Calculations on orthorhombic Sc2MgIr2 in Immm, No. 71 with r2SCAN meta-GGA (remark: metallic, and in good metals electrons carry most of the heat) yield a bulk over shear modulus of 4.68, a longitudinal sound speed of 4.25 km/s, a transverse sound speed of 1.73 km/s, a mean sound speed of 1.96 km/s, a Debye temperature of 222 K and a minimum lattice thermal conductivity of 0.62 W/(m K). With r²SCAN+U, we obtain for monoclinic CaNiTi2O6 in C2/c, No. 15 a bulk over shear modulus of 1.43, a longitudinal sound speed of 5.42 km/s, a transverse sound speed of 3.26 km/s, a mean sound speed of 3.60 km/s, a Debye temperature of 468 K and a minimum lattice thermal conductivity of 1.3 W/(m K). Calculations on orthorhombic SrMgSi2 in Pnma, No. 62 with r2SCAN meta-GGA (remark: metallic, and in good metals electrons carry most of the heat) yield a bulk over shear modulus of 1.26, a longitudinal sound speed of 6.17 km/s, a transverse sound speed of 3.84 km/s, a mean sound speed of 4.23 km/s, a Debye temperature of 444 K and a minimum lattice thermal conductivity of 0.96 W/(m K). Calculations on triclinic Ag4Au5Ga in P-1, No. 2 with r2SCAN meta-GGA (remark: metallic, and in good metals electrons carry most of the heat) yield a bulk over shear modulus of 6.74, a longitudinal sound speed of 3.22 km/s, a transverse sound speed of 1.13 km/s, a mean sound speed of 1.29 km/s, a Debye temperature of 148 K and a minimum lattice thermal conductivity of 0.46 W/(m K).